First-principles data

r2SCAN predicts that CaZn11Si (space group C2/m) has a 450 nm reflectance of 75 %, a 550 nm reflectance of 75 %, a 633 nm reflectance of 74 % and a 650 nm reflectance of 73 %.
r²SCAN+rVV10 gives Sr2IrBiN (space group P4/mmm) a 450 nm reflectance of 41 %, a 550 nm reflectance of 47 %, a 633 nm reflectance of 50 % and a 650 nm reflectance of 51 %.
r2SCAN predicts that ordered Li3Mg1.5Zn0.5 (space group P21/m) has a 450 nm reflectance of 79 %, a 550 nm reflectance of 77 %, a 633 nm reflectance of 70 % and a 650 nm reflectance of 70 %.
r2SCAN gives Mo6TaV (space group P4/mmm) a 450 nm reflectance of 59 %, a 550 nm reflectance of 59 %, a 633 nm reflectance of 60 % and a 650 nm reflectance of 60 %.
r2SCAN gives RhScY (space group P21/m) a 450 nm reflectance of 47 %, a 550 nm reflectance of 41 %, a 633 nm reflectance of 50 % and a 650 nm reflectance of 53 %.
r2SCAN gives In4LaPd2Y (space group Amm2) a 450 nm reflectance of 52 %, a 550 nm reflectance of 55 %, a 633 nm reflectance of 55 % and a 650 nm reflectance of 55 %.
r2SCAN gives Ga3Ge4La2Pd (space group P-4m2) a 450 nm reflectance of 59 %, a 550 nm reflectance of 60 %, a 633 nm reflectance of 60 % and a 650 nm reflectance of 60 %.
r2SCAN predicts that VP2 (vanadium diphosphide) (space group C2/m) has a 450 nm reflectance of 49 %, a 550 nm reflectance of 47 %, a 633 nm reflectance of 46 % and a 650 nm reflectance of 46 %.
r2SCAN gives YbRh2Si2 (ytterbium dirhodium disilicide) (space group I4/mmm) a 450 nm reflectance of 44 %, a 550 nm reflectance of 56 %, a 633 nm reflectance of 55 % and a 650 nm reflectance of 55 %.
r2SCAN gives Ga2Mg4Sr (space group Cmmm) a 450 nm reflectance of 64 %, a 550 nm reflectance of 66 %, a 633 nm reflectance of 67 % and a 650 nm reflectance of 66 %.
r2SCAN gives Al13Ca7 (space group P-3m1) a 450 nm reflectance of 59 %, a 550 nm reflectance of 58 %, a 633 nm reflectance of 55 % and a 650 nm reflectance of 55 %.
r2SCAN gives Rh4YZn3 (space group P4/mmm) a 450 nm reflectance of 49 %, a 550 nm reflectance of 51 %, a 633 nm reflectance of 53 % and a 650 nm reflectance of 53 %.
r2SCAN predicts that SrCaZn (space group I4mm) has a 450 nm reflectance of 51 %, a 550 nm reflectance of 75 %, a 633 nm reflectance of 73 % and a 650 nm reflectance of 73 %.
r2SCAN predicts that Ag4CaGa2Zn (space group R-3m) has a 450 nm reflectance of 59 %, a 550 nm reflectance of 67 %, a 633 nm reflectance of 74 % and a 650 nm reflectance of 76 %.
r2SCAN gives C2Hf4SbZn (space group P-6m2) a 450 nm reflectance of 42 %, a 550 nm reflectance of 53 %, a 633 nm reflectance of 63 % and a 650 nm reflectance of 62 %.
r2SCAN predicts that Al5CoNb (space group P4/mmm) has a 450 nm reflectance of 43 %, a 550 nm reflectance of 46 %, a 633 nm reflectance of 50 % and a 650 nm reflectance of 50 %.